Formula & Symmetry & Case & Method & Seebeck coefficient at 600 K and a carrier concentration of 1e+18 cm⁻³ [uV/K] & Seebeck coefficient at 600 K and a carrier concentration of 1e+19 cm⁻³ [uV/K] & Seebeck coefficient at 600 K and a carrier concentration of 1e+20 cm⁻³ [uV/K] \\
\hline
ordered Mg0.5Hg0.5S & No. 156 & free carriers (electrons) & HSE06 + SOC & -359 & -175 & -55 \\